melanothallite (Cu2OCl2) by r2SCAN+U → magnetic moment 0.00 μB/formula unit